wurtzite zinc sulphide, temperature: 300; Boltzmann equation in the hybrid HSE06; average lattice thermal conductivity at 300 K (HSE06): 35.9 W/(m·K); lattice thermal conductivity along the least conductive direction at 300 K (BTE, HSE06): 35.60 W/(m·K); lattice thermal conductivity anisotropy ratio κ$_{max}$/κ$_{min}$ at 300 K (BTE, HSE06): 1.03; average phonon linewidth-to-frequency ratio at 300 K from the Boltzmann transport equation with HSE06: 1.91 %; wave-like tunneling fraction of κ$_{L}$ at 300 K from the Boltzmann transport equation with HSE06: 0.20 %; vs observed: ZnS (F-43m): thermal conductivity 27 W/(m K) (m-ZnS grade)